{"compound": "(110)-oriented CuNi2Ti surface", "space_group": "P4/mmm", "system": "t_film = 8.6 Å", "method": "DFT-HSE06", "remark": "doubtful: it includes the strain energy of another functional's geometry", "surface energy σ [J/m^2]": 1.8}
{"compound": "CuLaBaTe2Se", "space_group": "Cmcm", "method": "HSE06 + spin-orbit coupling", "intrinsic Seebeck coefficient at 600 K [μV/K]": -223, "intrinsic Seebeck coefficient at 900 K [μV/K]": -173}
{"compound": "RuCoCaB2", "space_group": "I-4m2", "method": "DFT-r2SCAN", "compression modulus [GPa]": 89}
{"compound": "CuIrRhGe", "space_group": "F-43m", "method": "DFT-r2SCAN", "Drude plasma frequency [eV]": 5.76, "vF,rms [×10⁵ m/s]": 7.33, "ρ·λ [×10⁻¹⁶ Ω m²]": 11.6}
{"compound": "CrBiF5", "space_group": "C2/c", "method": "r²SCAN+U shifted to the HSE06 gap", "static refractive index n(0)": 1.62, "ε∞": 2.64, "refractive index n (λ = 589 nm)": 1.65, "long-wavelength Δn": 0.035, "birefringence at 589 nm": 0.055, "Abbe's number": 26}
{"compound": "Ti3B4", "space_group": "Immm", "method": "DFT-r2SCAN", "F_vib(50 K) [meV per atom]": 89, "F_vib(100 K) [meV per atom]": 89, "F_vib(200 K) [meV per atom]": 86, "F_vib(298 K) [meV per atom]": 77, "F_vib(600 K) [meV per atom]": 18, "F_vib(1000 K) [meV per atom]": -112}
{"compound": "AlZnF5", "space_group": "C2/c", "method": "DFT-r2SCAN", "magnetic moment [μ_B/atom]": 0.0}
{"compound": "NaDyNiWO6", "space_group": "P21", "method": "r²SCAN+U", "total magnetic moment μ_tot excluding 4f electrons [μB per formula unit]": 0.00}
{"compound": "NiCs2SF6", "space_group": "I4/mmm", "method": "DFT-HSE06", "theoretical band gap [eV]": 4.1}
{"compound": "Cs2TeF4Br2", "space_group": "I4/mmm", "method": "DFT-HSE06", "V/N [A^3/atom]": 33}
{"compound": "brenkite (Ca2CO3F2)", "system": "free holes", "method": "HSE06 + spin-orbit coupling", "remark": "The holes are so heavy that they may hop rather than move in bands, which the calculation assumes", "S (600 K, doping 1e+18 cm⁻³) [μV/K]": 870, "S (600 K, doping 1e+19 cm⁻³) [μV/K]": 672, "S (600 K, doping 1e+20 cm⁻³) [μV/K]": 473, "S (600 K, doping 1e+21 cm⁻³) [μV/K]": 272}
{"compound": "RuFe8Mo3", "space_group": "P3m1", "method": "DFT-r2SCAN", "Ru magnetic moment [μB]": 1.00}
{"compound": "In4Rh2Ru", "space_group": "I4/mmm", "method": "DFT-r2SCAN", "width of the hyperbolic frequency range [eV]": 0.00, "mean imaginary part of the interband dielectric function from 800 to 2500 nm": 31}
{"compound": "Au4Ag3Pd2", "space_group": "C2/m", "method": "DFT-r2SCAN", "interband imaginary permittivity ε″ at 3 eV": 8.5, "interband imaginary permittivity ε″ at 5 eV": 4.7}
{"compound": "SrAg2Te2", "space_group": "P-3m1", "system": "(11-20) surface, 9.3 Å film", "method": "DFT-HSE06", "surface EA [eV]": 2.9}
{"compound": "W2MoN6", "space_group": "C222", "system": "at 0.5 gigapascals", "method": "r²SCAN+D3(BJ)", "remark": "without LO-TO splitting", "highest-frequency Γ mode without LO–TO splitting [cm⁻¹]": 1203}